Simulation summary

When W2TaS3Se3 (space group Cm) is calculated with rVV10, the cell volume V (Z = 2) is 364.2 Å³. We ran r²SCAN+rVV10 on WS3 (space group P4/nmm) and found that its cell volume V (Z = 2) is 231.1 Å³ and its volume per atom is 28.89 Å³. We ran HSE on MoS3 (space group Imma) and found that its cell volume V (Z = 4) is 303.8 Å³. We ran LDA on Zr3Si5C8 (space group P-4) and found that its cell volume V is 194.4 Å³ and its number of formula units Z is 1. When Ag3LiBr4 (space group C2/m) is calculated with MACE-MPA-0 (machine-learned potential), the cell volume V (Z = 2) is 389.5 Å³. When Y2C (space group R-3m) is calculated with PET-MAD-S 1.6 (machine-learned potential), the cell volume V (hexagonal axes, 9 atoms) is 211.8 Å³ and the volume per atom is 23.53 Å³. When Cs2EuO2 (space group P-1) is calculated with r²SCAN, the cell volume V is 707.4 Å³ and the number of atoms in the cell is 20. We ran GGA-PBEsol on Zn2Pt2Ru5Cu (space group C2) and found that its cell volume V (20 atoms) is 270.6 Å³.